Q: What does DFT (PBEsol) give for Zr5Ta in P-62m, hexagonal?
A: The electronic DOS in a window of about ±0.2 eV centered on the Fermi energy is 1.343 states/eV per atom.

Task: estimate the DFT (r2SCAN) result for LaAu2AgGa2 in P-3m1, trigonal.
Answer: electronic DOS in a window of about ±0.2 eV centered on the Fermi energy 0.478 states/eV per atom, intraband plasma frequency ωp (isotropic average) 5.098 eV, intraband plasma energy for polarisation parallel to the basal plane 5.942 eV, unscreened plasma frequency along c 2.714 eV, ⟨ρλ⟩ (orientational average) 13.18 10⁻¹⁶ Ω m² and in-plane ρλ product 10.04 10⁻¹⁶ Ω m²